With PBEsol, we obtain for Zn$_3$Rh$_6$NbHf$_2$ [Immm, no. 71] a unit cell volume (24 atoms) of 353.1 Å³.
With PET-OMat-S (machine-learned potential), we obtain for zinc-blende CdS [F-43m] a unit cell volume (8 atoms) of 209.2 Å³.
With GFN1-xTB (tight binding), we obtain for zinc-blende copper(I) chloride a unit cell volume of 167.1 Å³, a number of atoms in the cell of 8 and a volume per atom of 20.89 Å³.
With r²SCAN, we obtain for CsKTiMoN4 [Pca21] a unit cell volume (Z = 8) of 1185 Å³.